Simulation summary

Formula; Method; Work of separation W_sep [J m⁻²]; Shortest distance across the interface [Å]; Dipole-induced potential shift at the interface [eV]
Nd2O3(0001)/CaMg2As2(0001) interface; r2SCAN+rVV10; 1.02; 2.02; 0.210